{"compound": "amorphous Ti67Nb25Si8 oxide", "method": "r2SCAN+rVV10", "remark": "a learned potential made the glass", "constant-volume specific heat (harmonic approximation, 100 K) [J/g·K]": 0.224, "constant-volume specific heat (harmonic approximation, 150 K) [J/g·K]": 0.359, "constant-volume specific heat (harmonic approximation, 200 K) [J/g·K]": 0.467, "constant-volume specific heat (harmonic approximation, 250 K) [J/g·K]": 0.549, "constant-volume specific heat (harmonic approximation, 300 K) [J/g·K]": 0.610, "constant-volume specific heat (harmonic approximation, 400 K) [J/g·K]": 0.692}
{"compound": "trigonal TiPd₂O₆", "space_group": "P3̄1m", "method": "HSE06", "mean atomic volume [A^3/atom]": 10.2}
{"compound": "cubic Co₇NiSi₁₆", "space_group": "Fm3̄m", "system": "neutral missing nickel atom (VNi), Ni-rich", "method": "r2SCAN", "formation energy E_f [eV]": 2.42}
{"compound": "marcasite FeTe2", "space_group": "Pnnm", "system": "F on Te's site", "method": "r2SCAN with HSE06 band edges", "remark": "further charges may be stable", "300 K emission peak width (FWHM) for capture of a VBM hole by the -2 charge state [eV]": 0.24}